Q: What does r2SCAN meta-GGA give for Al4Au3CuCa2 (P-4m2)?
A: The unscreened Drude plasma frequency ħω_p is 5.14 eV, the minimum unscreened ħω_p over polarizations is 3.03 eV, the lowest-energy plasmon is 12.16 eV, the Q_LSP (−ε′/ε″) at 633 nm is 1.0, the solar energy absorption of an opaque layer is 28 % and the T_vis of a 10 nm film is 34 %.

Q: What does r2SCAN meta-GGA give for ordered Zr0.5Ti0.5N (P4/mmm)?
A: The unscreened Drude plasma frequency ħω_p is 7.73 eV, the lowest-energy plasmon is 2.77 eV, the spectral width of the transmission window above the plasmon is 0.00 eV, the Q_LSP (−ε′/ε″) at 633 nm is 4.7, the solar energy absorption of an opaque layer is 22 % and the T_vis of a 10 nm film is 73 %.

Q: What does r2SCAN meta-GGA give for Ag2Mg3Ba (C2/m)?
A: The unscreened Drude plasma frequency ħω_p is 4.10 eV, the minimum unscreened ħω_p over polarizations is 2.72 eV, the lowest-energy plasmon is 8.43 eV, the Q_LSP (−ε′/ε″) at 633 nm is 1.4, the solar energy absorption of an opaque layer is 23 % and the T_vis of a 10 nm film is 38 %.

Task: estimate the r2SCAN meta-GGA result for SnIn2PdIr2Y3 (Amm2).
Answer: unscreened Drude plasma frequency ħω_p 3.79 eV, minimum unscreened ħω_p over polarizations 3.04 eV, lowest-energy plasmon 14.26 eV, solar energy absorption of an opaque layer 44 %, T_vis of a 10 nm film 27 % and bandwidth of hyperbolic dispersion 0.00 eV

Task: estimate the r²SCAN+rVV10 result for MgY2P (R-3m).
Answer: unscreened Drude plasma frequency ħω_p 2.79 eV, minimum unscreened ħω_p over polarizations 1.92 eV, lowest-energy plasmon 1.65 eV, spectral width of the transmission window above the plasmon 0.00 eV, solar energy absorption of an opaque layer 50 % and T_vis of a 10 nm film 36 %

Q: What does r2SCAN meta-GGA give for Zn5AgPd4 (P4/mmm)?
A: The unscreened Drude plasma frequency ħω_p is 7.20 eV, the minimum unscreened ħω_p over polarizations is 6.49 eV, the Q_LSP (−ε′/ε″) at 633 nm is 1.3, the solar energy absorption of an opaque layer is 27 %, the T_vis of a 10 nm film is 45 % and the bandwidth of hyperbolic dispersion is 0.00 eV.

Q: What does r2SCAN meta-GGA give for Cu9ZrSc2 (R-3m)?
A: The unscreened Drude plasma frequency ħω_p is 3.83 eV, the lowest-energy plasmon is 13.01 eV, the Q_LSP (−ε′/ε″) at 633 nm is 0.52, the solar energy absorption of an opaque layer is 34 %, the T_vis of a 10 nm film is 33 % and the bandwidth of hyperbolic dispersion is 0.00 eV.

Task: estimate the r2SCAN meta-GGA result for PtMgSr2O6 (R-3).
Answer: unscreened Drude plasma frequency ħω_p 1.83 eV, lowest-energy plasmon 11.26 eV, solar energy absorption of an opaque layer 78 %, T_vis of a 10 nm film 87 %, bandwidth of hyperbolic dispersion 0.00 eV and ⟨ε2^inter⟩ (800–2500 nm) 5.1

Task: estimate the r2SCAN meta-GGA result for In2ZrSb (P4mm).
Answer: unscreened Drude plasma frequency ħω_p 4.46 eV, minimum unscreened ħω_p over polarizations 4.29 eV, lowest-energy plasmon 13.82 eV, Q_LSP (−ε′/ε″) at 633 nm 0.20, solar energy absorption of an opaque layer 36 % and T_vis of a 10 nm film 18 %

Task: estimate the r2SCAN meta-GGA result for BaAu6Ge3 (R3).
Answer: unscreened Drude plasma frequency ħω_p 3.53 eV, lowest-energy plasmon 11.00 eV, Q_LSP (−ε′/ε″) at 633 nm 0.09, solar energy absorption of an opaque layer 39 %, T_vis of a 10 nm film 23 % and bandwidth of hyperbolic dispersion 0.00 eV

Q: What does r2SCAN meta-GGA give for Sc3CoGa5 (P-62m)?
A: The unscreened Drude plasma frequency ħω_p is 3.14 eV, the lowest-energy plasmon is 14.99 eV, the solar energy absorption of an opaque layer is 46 %, the T_vis of a 10 nm film is 21 %, the bandwidth of hyperbolic dispersion is 0.00 eV and the ⟨ε2^inter⟩ (800–2500 nm) is 28.

Task: estimate the r2SCAN meta-GGA result for Sn3Rh2Y3 (Cmcm).
Answer: unscreened Drude plasma frequency ħω_p 2.93 eV, minimum unscreened ħω_p over polarizations 2.30 eV, lowest-energy plasmon 14.14 eV, solar energy absorption of an opaque layer 49 %, T_vis of a 10 nm film 30 % and bandwidth of hyperbolic dispersion 0.00 eV

Task: estimate the r2SCAN meta-GGA result for Rh2RuScB (P4/mmm).
Answer: unscreened Drude plasma frequency ħω_p 4.15 eV, minimum unscreened ħω_p over polarizations 3.76 eV, lowest-energy plasmon 13.64 eV, solar energy absorption of an opaque layer 47 %, T_vis of a 10 nm film 17 % and bandwidth of hyperbolic dispersion 0.00 eV

Task: estimate the r²SCAN+rVV10 result for Sr3Rh2Sb3 (Cmcm).
Answer: unscreened Drude plasma frequency ħω_p 2.89 eV, minimum unscreened ħω_p over polarizations 2.03 eV, lowest-energy plasmon 13.14 eV, solar energy absorption of an opaque layer 54 %, T_vis of a 10 nm film 48 % and bandwidth of hyperbolic dispersion 0.00 eV

Task: estimate the r2SCAN meta-GGA result for SnPd14Te (P4/mmm).
Answer: unscreened Drude plasma frequency ħω_p 3.64 eV, minimum unscreened ħω_p over polarizations 3.50 eV, Q_LSP (−ε′/ε″) at 633 nm 0.47, solar energy absorption of an opaque layer 32 %, T_vis of a 10 nm film 24 % and bandwidth of hyperbolic dispersion 0.00 eV

Task: estimate the r2SCAN meta-GGA result for YB12 (yttrium dodecaboride) (Fm-3m).
Answer: unscreened Drude plasma frequency ħω_p 5.36 eV, lowest-energy plasmon 1.55 eV, spectral width of the transmission window above the plasmon 0.00 eV, solar energy absorption of an opaque layer 52 %, T_vis of a 10 nm film 46 % and ⟨ε2^inter⟩ (800–2500 nm) 4.4

Q: What does r2SCAN meta-GGA give for GaIn2Zn (P4/mmm)?
A: The unscreened Drude plasma frequency ħω_p is 10.12 eV, the minimum unscreened ħω_p over polarizations is 9.71 eV, the lowest-energy plasmon is 11.73 eV, the Q_LSP (−ε′/ε″) at 633 nm is 3.2, the solar energy absorption of an opaque layer is 8 % and the T_vis of a 10 nm film is 12 %.

Task: estimate the r2SCAN meta-GGA result for PdRh4Ru2 (R-3m).
Answer: unscreened Drude plasma frequency ħω_p 7.75 eV, minimum unscreened ħω_p over polarizations 6.12 eV, lowest-energy plasmon 9.33 eV, Q_LSP (−ε′/ε″) at 633 nm 0.99, solar energy absorption of an opaque layer 18 % and T_vis of a 10 nm film 9 %

Task: estimate the r2SCAN meta-GGA result for Ni8GeP2 (Immm).
Answer: unscreened Drude plasma frequency ħω_p 3.30 eV, minimum unscreened ħω_p over polarizations 2.80 eV, lowest-energy plasmon 20.14 eV, Q_LSP (−ε′/ε″) at 633 nm 0.38, solar energy absorption of an opaque layer 39 % and T_vis of a 10 nm film 29 %

Q: What does r2SCAN meta-GGA give for Al4GaCu (C2/m)?
A: The unscreened Drude plasma frequency ħω_p is 9.57 eV, the minimum unscreened ħω_p over polarizations is 8.94 eV, the lowest-energy plasmon is 15.58 eV, the Q_LSP (−ε′/ε″) at 633 nm is 1.2, the solar energy absorption of an opaque layer is 14 % and the T_vis of a 10 nm film is 9 %.

Q: What does r2SCAN meta-GGA give for FeCrB2 (Amm2)?
A: The unscreened Drude plasma frequency ħω_p is 3.96 eV, the minimum unscreened ħω_p over polarizations is 3.88 eV, the lowest-energy plasmon is 10.87 eV, the solar energy absorption of an opaque layer is 45 %, the T_vis of a 10 nm film is 21 % and the bandwidth of hyperbolic dispersion is 0.00 eV.

Q: What does r2SCAN meta-GGA give for RhRu4Sc5 (P4/mmm)?
A: The unscreened Drude plasma frequency ħω_p is 6.42 eV, the minimum unscreened ħω_p over polarizations is 5.87 eV, the lowest-energy plasmon is 11.21 eV, the solar energy absorption of an opaque layer is 40 %, the T_vis of a 10 nm film is 36 % and the bandwidth of hyperbolic dispersion is 0.00 eV.

Q: What does r2SCAN meta-GGA give for Ga2VTa2 (P4/mbm)?
A: The unscreened Drude plasma frequency ħω_p is 3.49 eV, the minimum unscreened ħω_p over polarizations is 3.22 eV, the lowest-energy plasmon is 19.48 eV, the solar energy absorption of an opaque layer is 46 %, the T_vis of a 10 nm film is 24 % and the bandwidth of hyperbolic dispersion is 0.00 eV.

Task: estimate the r2SCAN meta-GGA result for Sc3Ru2Ir (P-3m1).
Answer: unscreened Drude plasma frequency ħω_p 6.74 eV, minimum unscreened ħω_p over polarizations 6.68 eV, lowest-energy plasmon 11.54 eV, solar energy absorption of an opaque layer 41 %, T_vis of a 10 nm film 33 % and bandwidth of hyperbolic dispersion 0.00 eV